Calculated properties

compound  space group  functional  result
trigonal ordered Sn₀.₅Ge₀.₅  P3m1, #156  GFN1-xTB (tight binding)  unit cell volume (6 atoms) 172.8 Å³
cubic NiPt₂  Fm-3m, #225  GGA-PBEsol  volume of the conventional unit cell 183.0 Å³; number of atoms in the cell 12; volume per atom 15.25 Å³
rhombohedral GaInN₂  R3m, #160  GFN1-xTB (tight binding)  volume of the unit cell (hexagonal axes) 179.2 Å³; number of formula units Z 3; volume per atom 14.93 Å³
hexagonal GaS  -  PET-OMAD-S+D3(BJ) (machine-learned potential)  unit cell volume 161.9 Å³; number of atoms in the cell 8
LiNbO3-type LiO₃Ta  -  SCAN  cell volume V (hexagonal axes, 30 atoms) 312.9 Å³; volume per atom 10.43 Å³
MoWO4  Cmmm  GGA-PBE  unit cell volume 134.3 Å³; number of formula units Z 2
tetragonal GeOsSm  I4/mmm, #139  r²SCAN  unit cell volume (12 atoms) 248.5 Å³; volume per atom 20.71 Å³
trigonal CdCs₃KSe₃  P31c, #159  r²SCAN+rVV10  cell volume V (16 atoms) 623.8 Å³